Calculated properties

With r2SCAN, we obtain for a neutral oxygen monovacancy (V_O) (site 2 of 4) in sodium metaniobate (phase Q) (40-atom cell) a maximum host-atom displacement of 0.237 Å.